First-principles data

Q: What does MACE-MPA-0 (machine-learned potential) give for MgOsO3 (space group R-3c, rhombohedral)?
A: The unit cell volume (hexagonal axes) is 318.1 Å³, the number of formula units Z is 6 and the volume per atom is 10.60 Å³.

Task: estimate the r²SCAN result for Zr2Cd (space group I4/mmm).
Answer: unit cell volume (Z = 2) 132.9 Å³ and volume per atom 22.14 Å³

Task: estimate the MACE-MPA-0 (machine-learned potential) result for InAs (space group P4/mmm, tetragonal).
Answer: unit cell volume (2 atoms) 49.03 Å³

Q: What does r²SCAN give for V4NbGa3 (space group I4/mmm, tetragonal)?
A: The unit cell volume (16 atoms) is 228.5 Å³.

Task: estimate the HSE06 result for TaTi3V6W2 (space group R3m, rhombohedral).
Answer: unit cell volume (hexagonal axes) 544.9 Å³, number of formula units Z 3 and volume per atom 15.13 Å³

Q: What does PBE give for Na2CaNI (space group P4/mmm, tetragonal)?
A: The unit cell volume (Z = 1) is 116.6 Å³ and the volume per atom is 23.32 Å³.

Q: What does r²SCAN give for V3SiC (space group Cmcm)?
A: The unit cell volume (Z = 4) is 229.0 Å³.

Task: estimate the PBE result for double perovskite Sr2FeWO6.
Answer: unit cell volume 254.2 Å³ and number of formula units Z 2

Q: What does OFR2 give for SrMgCd2Zn2 (space group P-3m1)?
A: The unit cell volume is 134.9 Å³, the number of atoms in the cell is 6 and the volume per atom is 22.48 Å³.

Q: What does r²SCAN give for PdAsP (space group Pbcn, orthorhombic)?
A: The unit cell volume is 427.4 Å³ and the number of atoms in the cell is 24.

Q: What does r²SCAN give for Al2NAs (space group Pmn21)?
A: The unit cell volume is 123.5 Å³ and the number of atoms in the cell is 8.

Task: estimate the PBEsol result for VO2F (space group P4/mmm).
Answer: unit cell volume (Z = 1) 50.15 Å³